Simulation summary

Compound  Symmetry  Method  Result
HgCd3S2Se2  R3m, No. 160  PBEsol  unit cell volume (hexagonal axes, 24 atoms) 639.9 Å³; volume per atom 26.66 Å³
TiOsFeAl  F-43m, No. 216  r²SCAN  unit cell volume 214.0 Å³; number of atoms in the cell 16
magnesium telluride  Cmc2_1, No. 36  SCAN+rVV10  unit cell volume (8 atoms) 266.9 Å³
C2N4O4S3  C2/c, No. 15  HSE06+D3  conventional cell volume 816.9 Å³; number of atoms in the cell 52
ScNiAl  Cmcm  PBE  volume of the conventional unit cell 375.8 Å³; number of formula units Z 8
magnesium metagermanate ilmenite  -  OFR2  unit-cell volume (hexagonal axes, Z = 6) 291.5 Å³
CoCuIn  P3m1, No. 156  LDA  volume of the conventional unit cell 79.26 Å³; number of formula units Z 2; volume per atom 13.21 Å³
HfTi3O8  Pm, No. 6  SevenNet-0 (machine-learned potential)  volume of the conventional unit cell 216.7 Å³; number of atoms in the cell 12
In2GaAlO6  R3, No. 146  PBE+D3  unit cell volume (hexagonal axes, 30 atoms) 329.1 Å³
SrCu9Ge4  I4/mcm, No. 140  r²SCAN  cell volume (56 atoms) 801.9 Å³; volume per atom 14.32 Å³
AsSeCl  P2_1/c, No. 14  r2SCAN+rVV10  cell volume V (12 atoms) 311.3 Å³
rock-salt hafnium nitride  -  r²SCAN  unit cell volume (Z = 4) 92.64 Å³
Pr3ScBi5  P6_3/mcm, No. 193  r²SCAN  cell volume V 544.1 Å³; number of atoms in the cell 18
cubic cesium germanium chloride  -  PBEsol  volume of the conventional unit cell 140.8 Å³; number of formula units Z 1
HoFe6Ge6  Cmcm, No. 63  PBE  unit-cell volume 736.8 Å³; number of formula units Z 4
P2S  P2_1/m, No. 11  r2SCAN+D3(BJ)  unit cell volume 117.1 Å³; number of atoms in the cell 6
In6As2Sb3P  Cm, No. 8  PBE  cell volume V (24 atoms) 642.4 Å³
VTcBr6  R3, No. 146  r2SCAN+rVV10  volume of the conventional unit cell (hexagonal axes) 641.5 Å³; number of atoms in the cell 24; volume per atom 26.73 Å³
Hf2Pd5Pt  Pbam, No. 55  r²SCAN  unit cell volume (16 atoms) 253.1 Å³
SrHf2S4  P2/m, No. 10  r²SCAN  unit-cell volume (7 atoms) 161.0 Å³
double perovskite BaYMn2O6  C2/m, No. 12  r²SCAN  volume of the unit cell (Z = 4) 460.0 Å³
Au2Cu2InSb  I4mm  MACE-MPA-0 (machine-learned potential)  volume of the unit cell 226.2 Å³; number of formula units Z 2
Rh3Sn  P6_3/mmc, No. 194  r2SCAN+rVV10  conventional cell volume (Z = 2) 119.6 Å³
SrSn2Se5  Pna2_1, No. 33  r2SCAN+rVV10  unit cell volume 897.6 Å³; number of formula units Z 4